Simulation summary

Formula, Space group, Method, Density of states within about 0.2 eV of the Fermi level [states/eV per atom], Mean Fermi velocity [10⁵ m/s]
AgMo3, "P4/mmm, no. 123", LDA, 0.928, 3.480